1. LaAgSbF (No. 129): r²SCAN Vzz at the Sb nucleus 10.7 ×10²¹ V/m², asymmetry parameter η of the Sb EFG tensor 0.00, magnitude of the Sb quadrupole coupling constant 141 MHz, highest NQR transition frequency for Sb 42.2 MHz, Vzz at the F nucleus -0.47 ×10²¹ V/m², asymmetry parameter η of the F EFG tensor 0.00
2. C10H11BrN3O3Re (P-1): r²SCAN+rVV10 Vzz at the Re nucleus 20.2 ×10²¹ V/m², asymmetry parameter η of the Re EFG tensor 0.88, magnitude of the Re quadrupole coupling constant 946 MHz, highest NQR transition frequency for Re 255 MHz, Vzz at the Br nucleus 26.5 ×10²¹ V/m², asymmetry parameter η of the Br EFG tensor 0.30
3. Sr2AgAu4Al3 (No. 115): r²SCAN Vzz at the Sr nucleus -1.69 ×10²¹ V/m², asymmetry parameter η of the Sr EFG tensor 0.98, magnitude of the Sr quadrupole coupling constant 12.4 MHz, highest NQR transition frequency for Sr 1.90 MHz, Vzz at the Ag nucleus 4.62 ×10²¹ V/m², asymmetry parameter η of the Ag EFG tensor 0.00
4. AuSbPo (No. 15): r²SCAN+rVV10 Vzz at the Sb nucleus -13.5 ×10²¹ V/m², asymmetry parameter η of the Sb EFG tensor 0.89, magnitude of the Sb quadrupole coupling constant 177 MHz, highest NQR transition frequency for Sb 47.7 MHz, Vzz at the Po nucleus 49.4 ×10²¹ V/m², asymmetry parameter η of the Po EFG tensor 0.52
5. BaPdAl3 (No. 107): r²SCAN Vzz at the Ba nucleus 5.00 ×10²¹ V/m², asymmetry parameter η of the Ba EFG tensor 0.00, magnitude of the Ba quadrupole coupling constant 28.6 MHz, highest NQR transition frequency for Ba 14.3 MHz, Vzz at the Pd nucleus -2.35 ×10²¹ V/m², asymmetry parameter η of the Pd EFG tensor 0.00
6. CsLiPdF6 (No. 149): r²SCAN Vzz at the Cs nucleus -15.6 ×10²¹ V/m², asymmetry parameter η of the Cs EFG tensor 0.00, magnitude of the Cs quadrupole coupling constant 1.29 MHz, highest NQR transition frequency for Cs 0.277 MHz, Vzz at the Li nucleus 0.021 ×10²¹ V/m², asymmetry parameter η of the Li EFG tensor 0.00
7. Ba2CrN3 (Cmcm): r²SCAN Vzz at the Ba nucleus 11.2 ×10²¹ V/m², asymmetry parameter η of the Ba EFG tensor 0.28, magnitude of the Ba quadrupole coupling constant 63.9 MHz, highest NQR transition frequency for Ba 32.3 MHz, Vzz at the Cr nucleus -3.11 ×10²¹ V/m², asymmetry parameter η of the Cr EFG tensor 0.28
8. Y2RhSn (No. 123): r²SCAN Vzz at the Y nucleus -1.24 ×10²¹ V/m², asymmetry parameter η of the Y EFG tensor 0.00, Vzz at the Rh nucleus 2.55 ×10²¹ V/m², asymmetry parameter η of the Rh EFG tensor 0.00, Vzz at the Sn nucleus -16.9 ×10²¹ V/m², asymmetry parameter η of the Sn EFG tensor 0.00
9. Ba5PtAg (No. 11): r²SCAN Vzz at the Ag nucleus -6.01 ×10²¹ V/m², asymmetry parameter η of the Ag EFG tensor 0.22
10. Na2YPaS4 (No. 10): r²SCAN Vzz at the Y nucleus 0.99 ×10²¹ V/m², asymmetry parameter η of the Y EFG tensor 0.27
11. Gd3Mg2Au3Al (No. 38): r²SCAN Vzz at the Mg nucleus 0.28 ×10²¹ V/m², asymmetry parameter η of the Mg EFG tensor 0.65, magnitude of the Mg quadrupole coupling constant 1.34 MHz, highest NQR transition frequency for Mg 0.377 MHz, Vzz at the Al nucleus -0.44 ×10²¹ V/m²
12. Ti6GeSb2 (No. 189): r²SCAN Vzz at the Ge nucleus -6.40 ×10²¹ V/m², asymmetry parameter η of the Ge EFG tensor 0.00, magnitude of the Ge quadrupole coupling constant 30.3 MHz, highest NQR transition frequency for Ge 5.05 MHz, Vzz at the Sb nucleus 4.70 ×10²¹ V/m², asymmetry parameter η of the Sb EFG tensor 0.00
13. C6H4AgN3O3 (No. 14): r²SCAN+rVV10 Vzz at the Ag nucleus -9.70 ×10²¹ V/m², asymmetry parameter η of the Ag EFG tensor 0.09
14. Ca4PBr5 (No. 12): r²SCAN+rVV10 Vzz at the P nucleus 0.41 ×10²¹ V/m², asymmetry parameter η of the P EFG tensor 0.17
15. Ti6Au2ON (No. 225): r²SCAN Vzz at the N nucleus 0.00 ×10²¹ V/m²
16. NaNi2H3S2O10 (No. 12): r²SCAN+U Vzz at the Na nucleus -1.03 ×10²¹ V/m², asymmetry parameter η of the Na EFG tensor 0.51, magnitude of the Na quadrupole coupling constant 2.60 MHz, highest NQR transition frequency for Na 1.35 MHz, Vzz at the Ni nucleus -7.94 ×10²¹ V/m², asymmetry parameter η of the Ni EFG tensor 0.47
17. Ti4WZn3 (P4/mmm): r²SCAN Vzz at the W nucleus 25.3 ×10²¹ V/m², asymmetry parameter η of the W EFG tensor 0.09
18. Na2TlCl5 (No. 63): r²SCAN+rVV10 Vzz at the Na nucleus 0.60 ×10²¹ V/m², asymmetry parameter η of the Na EFG tensor 0.40, magnitude of the Na quadrupole coupling constant 1.50 MHz, highest NQR transition frequency for Na 0.772 MHz, Vzz at the Tl nucleus 28.4 ×10²¹ V/m², asymmetry parameter η of the Tl EFG tensor 0.13
19. Co4N (No. 221): r²SCAN Vzz at the N nucleus 0.00 ×10²¹ V/m²
20. K2TlAgBr4 (No. 63): r²SCAN+rVV10 Vzz at the Ag nucleus -1.50 ×10²¹ V/m², asymmetry parameter η of the Ag EFG tensor 0.96
21. Zr2Ag2GeSiAs2 (No. 115): r²SCAN Vzz at the Zr nucleus 3.04 ×10²¹ V/m², asymmetry parameter η of the Zr EFG tensor 0.20, magnitude of the Zr quadrupole coupling constant 12.9 MHz, highest NQR transition frequency for Zr 3.85 MHz, Vzz at the Ge nucleus -13.8 ×10²¹ V/m², asymmetry parameter η of the Ge EFG tensor 0.00
22. Nd3Cu4Ge4 (No. 71): r²SCAN Vzz at the Cu nucleus -1.79 ×10²¹ V/m², asymmetry parameter η of the Cu EFG tensor 0.62, magnitude of the Cu quadrupole coupling constant 9.51 MHz, highest NQR transition frequency for Cu 5.05 MHz
23. TaAuZn2 (No. 123): r²SCAN Vzz at the Ta nucleus 20.1 ×10²¹ V/m², asymmetry parameter η of the Ta EFG tensor 0.00, magnitude of the Ta quadrupole coupling constant 1541 MHz, highest NQR transition frequency for Ta 330 MHz, Vzz at the Zn nucleus -1.91 ×10²¹ V/m², asymmetry parameter η of the Zn EFG tensor 0.00
24. Ag3NiSb3S8 (R-3m): r²SCAN Vzz at the Ag nucleus 1.39 ×10²¹ V/m², asymmetry parameter η of the Ag EFG tensor 0.36, Vzz at the Ni nucleus -0.15 ×10²¹ V/m², asymmetry parameter η of the Ni EFG tensor 0.32, magnitude of the Ni quadrupole coupling constant 0.604 MHz, highest NQR transition frequency for Ni 0.307 MHz